| formula | symmetry | method | number of 4s electrons per gallium atom in filled states | gallium 4s band centre (filled states only, valence band top at zero) [eV] | number of 4p electrons per gallium atom in filled states | number of 4s electrons per arsenic atom in filled states | arsenic 4s band centre (filled states only, valence band top at zero) [eV] | number of 4p electrons per arsenic atom in filled states |
|---|---|---|---|---|---|---|---|---|
| Ga5As2PS3 | Pmm2 | r2SCAN | 1.0 | -7.28 | 1.8 | 1.4 | -10.86 | 3.7 |